[r2SCAN] Ni3B (space group Pnma): density = 8.48 g/cm^3, E_hull (compound itself excluded from the hull) = -13 meV per atom, cohesive energy = 5.28 eV/atom, DOS at EF = 0.65 per eV per atom; vs experimental value: density 8.2 g/cm³ (orthorhombic, theoretical density)
[r2SCAN] Ca3Lu2Ge5 (space group Pnma, No. 62): density = 6.02 g/cm^3, E_hull (compound itself excluded from the hull) = 30 meV per atom, cohesive energy = 4.20 eV/atom, DOS at EF = 0.37 per eV per atom
[r2SCAN+U] Ni2WO6 (space group P312, No. 149): density = 7.20 g/cm^3, E_hull (compound itself excluded from the hull) = 155 meV per atom
[r2SCAN] SrPtZn2Ga (space group Imm2, No. 44): density = 7.986 g/cm^3, mean nearest-neighbor separation = 2.691 Å, unit cell dimension a = 4.271 Å, cell parameter along the b axis = 4.384 Å, cell length c = 10.73 Å, mean Pt-site bond distance (CN = 5) = 2.545 Å
[r2SCAN] TiNbNH (space group P3m1, No. 156): density = 6.34 g/cm^3, E_hull (compound itself excluded from the hull) = 62 meV per atom, cohesive energy = 5.61 eV/atom, DOS at EF = 0.37 per eV per atom
[r2SCAN] cubic Laves phase PuIr2: density = 19.3 g/cm^3
[r2SCAN] low-temperature phase MnBi: density = 9.01 g/cm^3, E_hull (compound itself excluded from the hull) = -45 meV per atom, cohesive energy = 2.80 eV/atom, DOS at EF = 0.37 per eV per atom; vs experimental value: density 9.013 g/cm³ (low-temperature phase (LTP), calculated from unit cell)
[r2SCAN+rVV10] a-Te39S32Si29 (remark: a learned potential made the glass): density = 3.466 g/cm^3, elastic modulus (E) = 14.145 GPa, average atomic coordination = 2.597, mean bond length = 2.364 Å, energy of formation = -0.287 eV/atom
[r2SCAN+rVV10] Li2Ge2S5 (space group Pmm2, No. 25): density = 2.82 g/cm^3, E_hull (compound itself excluded from the hull) = 24 meV per atom, cohesive energy = 3.77 eV/atom
[r2SCAN] Ba2La2CoTe2O12 (space group R-3, No. 148): density = 6.73 g/cm^3, E_hull (compound itself excluded from the hull) = 1 meV per atom, cohesive energy = 5.33 eV/atom
[r2SCAN+rVV10] amorphous Si50K28Zn22 oxide (remark: a learned potential made the glass): density = 2.709 g/cm^3, elastic modulus (E) = 42.183 GPa, mean cation coordination number = 4.719, mean bond length = 2.163 Å, energy of formation = -2.581 eV/atom
[PBEsol] Mn3P (space group P6_322, No. 182) (remark: not the ground state): density = 6.402 g/cm^3, mean nearest-neighbor separation = 2.210 Å, unit cell dimension a = 5.223 Å, cell length c = 4.299 Å, mean P-site bond distance (CN = 6) = 2.210 Å; vs experimental value: Mn3P (I-4): density 6.753 g/cm³ (X-ray)
[PBEsol] Ru5Ni (space group Cmmm, No. 65): density = 12.08 g/cm^3, mean nearest-neighbor separation = 2.617 Å, unit cell dimension a = 3.724 Å, cell parameter along the b axis = 11.17 Å, cell length c = 3.729 Å, mean Ru-site bond distance (CN = 12) = 2.634 Å
[r2SCAN+rVV10] Nb2Pt3S8 (space group Pbam, No. 55): density = 6.61 g/cm^3, E_hull (compound itself excluded from the hull) = -24 meV per atom, cohesive energy = 5.18 eV/atom
[r2SCAN] amorphous Ni61Ta25Si14 alloy (remark: a learned potential made the glass): density = 11.25 g/cm^3, average atomic coordination = 12.2, mean bond length = 2.603 Å, energy of formation = -0.292 eV/atom
[r2SCAN] BeSe2 (space group Pa-3, No. 205): density = 5.302 g/cm^3, mean nearest-neighbor separation = 2.402 Å, unit cell dimension a = 5.936 Å, mean first-shell distance at the Se site = 2.363 Å
[r2SCAN+rVV10] NaBa7MnMo7O32 (space group P-4, No. 81): density = 4.79 g/cm^3, E_hull (compound itself excluded from the hull) = 19 meV per atom, cohesive energy = 5.82 eV/atom
[r2SCAN] Ni2Cu5Sn4Sb4 (space group P-3m1, No. 164): density = 8.14 g/cm^3, cohesive energy = 3.50 eV/atom, DOS at EF = 0.392 per eV per atom
[r2SCAN] amorphous Co45Fe29P17B9 alloy (remark: a learned potential made the glass): density = 7.56 g/cm^3
[r2SCAN] V2HF3 (space group Amm2, No. 38): density = 3.93 g/cm^3, E_hull (compound itself excluded from the hull) = 44 meV per atom, cohesive energy = 4.69 eV/atom
[r2SCAN] Ni2Si (space group Pmmn, No. 59): density = 7.478 g/cm^3, mean nearest-neighbor separation = 2.267 Å, unit cell dimension a = 2.693 Å, cell parameter along the b axis = 3.756 Å, cell length c = 6.388 Å, mean Si-site bond distance (CN = 11) = 2.440 Å; vs experimental value: Ni2Si (Pnma): density 7.2 g/cm³ (290 K)
[r2SCAN] Nb2PdIn (space group Fm-3m, No. 225): density = 9.32 g/cm^3, E_hull (compound itself excluded from the hull) = 437 meV per atom, cohesive energy = 4.72 eV/atom, DOS at EF = 1.16 per eV per atom
[r2SCAN] Al2CS (space group I-42d, No. 122): density = 2.67 g/cm^3, E_hull (compound itself excluded from the hull) = -23 meV per atom, cohesive energy = 5.16 eV/atom
[HSE06] K2SO4 (space group I4/mmm, No. 139): density = 3.299 g/cm^3, mean nearest-neighbor separation = 1.940 Å, unit cell dimension a = 3.720 Å, cell length c = 12.68 Å, mean S-site bond distance (CN = 6) = 1.748 Å; vs experimental value: K2SO4 (α): density 2.66 g/cm³ (293 K)